Computed values

- La₄Ni₃O₈ (I4/mmm, #139), La vacancy migration, ion charge: 3, path: the easiest: r²SCAN+U on a learned potential's paths migration energy 3.32 eV